Computed values

Crystal, Symmetry, System, Functional, "Electron conductivity effective mass m*c (n = 10²⁰ cm⁻³, T = 600 K) [m0]", Complexity factor Nv*K* at an electron doping level of 10²⁰ cm⁻³ and T = 600 K, Maximum n-type power factor along the best axis at 600 K (τ = 10 fs) [μW/(cm K²)], Conductivity effective mass at a hole concentration of 10²⁰ cm⁻³ and 600 K [m0], Fermi surface complexity factor at 600 K for a hole concentration of 10²⁰ cm⁻³, Maximum p-type power factor along the best axis at 600 K (τ = 10 fs) [μW/(cm K²)]
tetragonal SrNd3ON3, "P4/mmm, tetragonal", "temperature: 600, doping: 20", r²SCAN, 0.27, 1.6, 24.4, 0.54, 4.2, 83.4